Simulation summary

Crystal & Space group & Functional & Remark & Net moment [μB/formula unit] \\
\hline
Pt$_{8}$Pb & I4/mmm & PBE & - & 0.00 \\
KLaF4 & Cm & r²SCAN & - & 0.00 \\
CsPbClF$_{2}$ & P4/mbm & r²SCAN+rVV10 & - & 0.00 \\
Cu3TeF8 & C222 & MS1 & another spin order may be lower & 0.71 \\